Calculated properties

crystal & space group & functional & remark & result & experimental value \\
\hline
rhombohedral NaN$_{3}$ & - & DFT-r2SCAN & - & convex hull distance ΔE$_{hull}$ 0.0 meV atom⁻¹; atomisation energy per atom 3.99 eV/atom; theoretical density 1.88 g/cm^3 & density 1.846 g/cm³ (F5_1, trigonal) \\
CsLaSnI$_{6}$ & P312 & r²SCAN+rVV10 & - & convex hull distance ΔE$_{hull}$ 66 meV atom⁻¹; atomisation energy per atom 3.23 eV/atom; theoretical density 4.17 g/cm^3; formation enthalpy with spin-orbit coupling -1.299 eV/atom & - \\
FrNiTiOF$_{5}$ & Imma & r²SCAN+U & - & convex hull distance ΔE$_{hull}$ 14 meV atom⁻¹; theoretical density 5.26 g/cm^3; formation enthalpy with spin-orbit coupling -3.049 eV/atom & - \\
KRa$_{2}$Cr$_{2}$F$_{11}$ & I4/mmm & r²SCAN+U & - & convex hull distance ΔE$_{hull}$ 19 meV atom⁻¹; theoretical density 4.80 g/cm^3; formation enthalpy with spin-orbit coupling -3.501 eV/atom & - \\
PbMnNpO$_{5}$ & P$\bar{1}$ & r²SCAN+U & - & convex hull distance ΔE$_{hull}$ 42 meV atom⁻¹; theoretical density 7.66 g/cm^3; formation enthalpy with spin-orbit coupling -2.440 eV/atom & - \\
AlMoO$_{3}$ & P2$_{1}$/m & r²SCAN+U & - & convex hull distance ΔE$_{hull}$ 89 meV atom⁻¹; theoretical density 4.76 g/cm^3 & - \\
tetragonal NbCu$_{2}$NdSr$_{2}$O$_{8}$ & I4/mcm & r²SCAN+U & 4f levels left out & convex hull distance ΔE$_{hull}$ 0.0 meV atom⁻¹; theoretical density 6.26 g/cm^3; net magnetic moment excluding 4f moments 0.00 μB per formula unit & - \\
BaSr$_{4}$U$_{3}$O$_{14}$ & Cmce & DFT-r2SCAN & - & convex hull distance ΔE$_{hull}$ 0.0 meV atom⁻¹; atomisation energy per atom 6.39 eV/atom; theoretical density 6.63 g/cm^3; formation enthalpy with spin-orbit coupling -3.455 eV/atom & - \\
F6 Na1 Rb2 Rh1 & Fm-3m, no. 225 & DFT-r2SCAN & - & convex hull distance ΔE$_{hull}$ 0.0 meV atom⁻¹; atomisation energy per atom 3.99 eV/atom; theoretical density 4.50 g/cm^3 & density 4.42 g/cm³ (elpasolite, powder) \\
SrMgCo$_{2}$F$_{8}$ & P2/m & r²SCAN+U & - & convex hull distance ΔE$_{hull}$ 79 meV atom⁻¹; theoretical density 4.05 g/cm^3 & - \\
C17H19Co & P21 & r²SCAN+rVV10 & - & convex hull distance ΔE$_{hull}$ 171 meV atom⁻¹; atomisation energy per atom 4.87 eV/atom; theoretical density 1.46 g/cm^3 & - \\
LaRhTiO6 & C2 & DFT-r2SCAN & - & convex hull distance ΔE$_{hull}$ 92 meV atom⁻¹; atomisation energy per atom 5.91 eV/atom; theoretical density 5.51 g/cm^3 & - \\